Simulation summary

formula; symmetry; case; theory; result; measured
MoBe₃B₂; No. 191; -; DFT (PBEsol); magnetization M 0.0 μB/atom; -
Ca₆GeN₂Se; No. 65; -; DFT (r2SCAN); average electron effective mass 0.31 m_e; -
Al₃Ni; No. 221; (111) face, film thickness 8.9 Å; EAM (force field); surface energy per unit area 1.3 J m-2; -
LaAl₆; No. 221; -; DFT (LDA); average volume per atom 30 Å^3/atom; -
ordered In₀.₇₅Ga₀.₂₅Se₀.₇₅S₀.₂₅; No. 156; point defect Br(Se) (site 2 of 3), (0001) biaxial strain ε∥ = -1.5% (ordered-cell indexing), 1 of 12 sublattice sites; PBE+D3(BJ); "lattice parameter a 3.867 Å; unit-cell edge length c 16.69 Å; mean dopant-site bond length (CN = 3) 2.718 Å; atomic volume change ΔΩ/Ω0 0.066 %"; -
Nb₅Au₇; No. 187; -; DFT (r2SCAN); "D_calc 14.67 g/cm³; cohesive energy 4.78 eV atom⁻¹; Fermi-level density of states 0.45 per eV per atom"; -
Ni₇Rh₈Al; No. 111; -; DFT (r2SCAN); enthalpy of formation -0.1 eV atom⁻¹; -
PuF4; Ccc2; -; DFT (r2SCAN); enthalpy of formation -3.9 eV atom⁻¹; PuF4 (C2/c): formation enthalpy = -1846 kJ/mol